SnTiO4 (Pmn21)
functional: MACE-MPA-0 (machine-learned potential)
unit cell volume: 139.1 Å³
number of formula units Z: 2

Al2Si2O7 (Pnma)
functional: DFT (r2SCAN)
unit cell volume: 617.3 Å³
number of atoms in the cell: 44